DFT results

At the DFT-HSE06 level, Am2ZnBaO5 (space group I4/mcm, no. 140) shows a calculated Eg (direct) of 2.60 eV. At the DFT-r2SCAN level, CrWV (space group I4mm, no. 107) shows an average Bader charge of V of 0.68 e, an average Bader charge of W of -0.64 e and an average Bader charge of Cr of -0.04 e.